Calculated properties

formula & symmetry & method & result \\
\hline
chalcopyrite LiInTe2 & I-42d & PBEsol & volume of the conventional unit cell 518.8 Å³; number of formula units Z 4 \\
Sb$_{4}$S$_{3}$ & Pnma & r2SCAN+D4 & unit cell volume 868.8 Å³; number of formula units Z 4 \\
Cs$_{2}$AuBr & Cmcm & PET-MAD-S 1.6 (machine-learned potential) & volume of the conventional unit cell (Z = 4) 712.8 Å³; volume per atom 44.55 Å³ \\
CdZn$_{5}$S$_{6}$ & P$\bar{4}$m2 & Stillinger-Weber (force field) & cell volume (12 atoms) 246.7 Å³ \\
Ba2SO & Pnnm & r2SCAN & unit-cell volume (Z = 2) 218.9 Å³ \\
Cu$_{3}$AuIn$_{5}$Sn$_{3}$ & Cm & MACE-MPA-0 (machine-learned potential) & cell volume 554.7 Å³; number of formula units Z 2; volume per atom 23.11 Å³ \\
BaZnGe & P6$_{3}$/mmc & r2SCAN & cell volume V (Z = 2) 165.8 Å³ \\
BaMgAu & P4/nmm & r2SCAN+SOC & cell volume V 178.9 Å³; number of atoms in the cell 6 \\
Sr2Au3Al & Pmm2 & HSE12s & unit cell volume 155.7 Å³; number of atoms in the cell 6 \\
rhombohedral selenium & R$\bar{3}$ & HSE06+D3 & conventional cell volume (hexagonal axes, 18 atoms) 533.5 Å³; volume per atom 29.64 Å³ \\
Sn3SiO8 & Cmmm & rigid-ion Morse (force field) & volume of the conventional unit cell 263.7 Å³; number of formula units Z 2; volume per atom 10.99 Å³ \\
MgAu$_{2}$Al & P6$_{3}$/mmc & SOGGA & volume of the conventional unit cell (8 atoms) 139.7 Å³ \\
ZnAl$_{2}$SiO$_{6}$ & R3 & PBEsol & unit cell volume (hexagonal axes) 262.1 Å³; number of atoms in the cell 30; volume per atom 8.738 Å³ \\
YRh & Cmcm & r2SCAN & unit cell volume 168.4 Å³; number of formula units Z 4 \\
Zn$_{2}$VO$_{4}$ & C2/m & MACE-MPA-0 (machine-learned potential) & cell volume V 167.6 Å³; number of formula units Z 2 \\
PtCu & Pm$\bar{3}$m & LDA & unit cell volume 25.67 Å³; number of atoms in the cell 2; volume per atom 12.83 Å³ \\